Computed values

TaW3 [Immm] by r2SCAN -> shear modulus 131 GPa, Young's modulus 341 GPa
CsDyMgTe3 [Cmcm] by r²SCAN+rVV10 -> shear modulus 15 GPa, Young's modulus 36 GPa
Ca6IrPt [P-31c] by r2SCAN -> shear modulus 14.5 GPa, Young's modulus 36.9 GPa, Poisson ratio 0.27, density 3.83 g/cm³, hydrostatic bulk modulus 26.5 GPa, universal anisotropy index 0.10
TmAg2In [Fm-3m] by r2SCAN -> shear modulus 27.9 GPa, Young's modulus 75.8 GPa, Poisson ratio 0.36, density 10.2 g/cm³, hydrostatic bulk modulus 90.5 GPa, universal anisotropy index 3.7
Y2GaTe [Cmcm] by r²SCAN+rVV10 -> shear modulus 44 GPa, Young's modulus 109 GPa
HgAsP [R3m] by r²SCAN+rVV10 -> shear modulus 15 GPa, Young's modulus 39 GPa
Ba2Zn2P3 [C2/m] by r²SCAN+rVV10 -> shear modulus 36.2 GPa, Young's modulus 88.7 GPa, Poisson ratio 0.22, density 4.89 g/cm³, hydrostatic bulk modulus 53.2 GPa, universal anisotropy index 0.25
VNiPt [Ama2] by r2SCAN -> shear modulus 79 GPa, Young's modulus 214 GPa
CoSn-type RhPb by r2SCAN -> shear modulus 56 GPa, Young's modulus 146 GPa
Ti3Bi [Pm-3n] by r2SCAN -> shear modulus 54.8 GPa, Young's modulus 141 GPa, Poisson ratio 0.28, density 7.81 g/cm³, hydrostatic bulk modulus 109 GPa, universal anisotropy index 0.67
Zr2TiN3 [I4/mmm] by r2SCAN -> shear modulus 161 GPa, Young's modulus 401 GPa, Poisson ratio 0.24, density 6.65 g/cm³, hydrostatic bulk modulus 261 GPa, universal anisotropy index 0.24
B2AsP [I-42d] by r²SCAN+rVV10 -> shear modulus 155 GPa, Young's modulus 351 GPa
CaCo2Ga2B [P4/mmm] by r2SCAN -> shear modulus 77.8 GPa, Young's modulus 191 GPa, Poisson ratio 0.23, density 6.03 g/cm³, hydrostatic bulk modulus 115 GPa, universal anisotropy index 0.41
FeCu3Al4 [P4/mmm] by r2SCAN -> shear modulus 72.9 GPa, Young's modulus 185 GPa, Poisson ratio 0.27, density 5.84 g/cm³, hydrostatic bulk modulus 136 GPa, universal anisotropy index 2.1
CuNb2Te4 [Pm] by r2SCAN -> shear modulus 32 GPa, Young's modulus 82 GPa
Ta2MoMn [Pmma] by r2SCAN -> shear modulus 106 GPa, Young's modulus 277 GPa, Poisson ratio 0.31, density 13.8 g/cm³, hydrostatic bulk modulus 244 GPa, universal anisotropy index 0.31
AuGaO2 [P63/mmc] by r2SCAN -> shear modulus 60 GPa, Young's modulus 162 GPa
MgPdSn [F-43m] by r2SCAN -> shear modulus 31 GPa, Young's modulus 82 GPa
Sr3Cu2Si3 [Amm2] by PBEsol -> shear modulus 22 GPa, Young's modulus 55 GPa
ZnBe4PoTe4 [R3m] by r²SCAN+rVV10 -> shear modulus 36 GPa, Young's modulus 88 GPa
HfCoZn2 [Pmmn] by r2SCAN -> shear modulus 41.5 GPa, Young's modulus 112 GPa, Poisson ratio 0.35, density 10.5 g/cm³, hydrostatic bulk modulus 127 GPa, universal anisotropy index 1.8
Sr2Ir3PdAs4 [P-4m2] by r2SCAN -> shear modulus 39.1 GPa, Young's modulus 106 GPa, Poisson ratio 0.36, density 10.1 g/cm³, hydrostatic bulk modulus 127 GPa, universal anisotropy index 1.1
Fe2MoAl [Fm-3m] by r2SCAN -> shear modulus 94 GPa, Young's modulus 236 GPa
Sc3Hf4ZrN8 [R-3m] by r2SCAN -> shear modulus 184 GPa, Young's modulus 444 GPa, Poisson ratio 0.20, density 9.45 g/cm³, hydrostatic bulk modulus 251 GPa, universal anisotropy index 0.05
Rh4Pd2Be5 [I4mm] by r2SCAN -> shear modulus 103 GPa, Young's modulus 267 GPa
Lu2Co2Al [Immm] by r2SCAN -> shear modulus 40 GPa, Young's modulus 105 GPa
Ni3Zn3Ga [R-3m] by r2SCAN -> shear modulus 50.6 GPa, Young's modulus 136 GPa, Poisson ratio 0.34, density 8.11 g/cm³, hydrostatic bulk modulus 145 GPa, universal anisotropy index 4.3
Ca3Mg2In9 [Immm] by r2SCAN -> shear modulus 18.0 GPa, Young's modulus 47.5 GPa, Poisson ratio 0.32, density 5.47 g/cm³, hydrostatic bulk modulus 43.7 GPa, universal anisotropy index 0.32
rock-salt YbSe by r²SCAN+rVV10 -> shear modulus 46.1 GPa, Young's modulus 110 GPa, Poisson ratio 0.19, density 8.65 g/cm³, hydrostatic bulk modulus 59.7 GPa, universal anisotropy index 0.87; vs experiment: bulk modulus = 61 GPa (298 K)
YCoIn5 [P4/mmm] by r2SCAN -> shear modulus 40.4 GPa, Young's modulus 103 GPa, Poisson ratio 0.28, density 7.79 g/cm³, hydrostatic bulk modulus 76.7 GPa, universal anisotropy index 0.08
Pb2Hg4O(NO3)6 [Fd-3m] by r2SCAN -> shear modulus 8.8 GPa, Young's modulus 24.5 GPa, Poisson ratio 0.40, density 5.69 g/cm³, hydrostatic bulk modulus 40.7 GPa, universal anisotropy index 0.49
AgInGe2As4 [I-4] by r2SCAN -> shear modulus 31 GPa, Young's modulus 80 GPa